Compound & Space group & System & Theory & Surface energy [J/m²] \\
\hline
LaSeS & Pnma & (121) surface & r2SCAN meta-GGA & 0.57 \\
Zr2TiSi2 & P4/mbm & (100) surface, 3.4 Å film & r2SCAN meta-GGA & 2.47 \\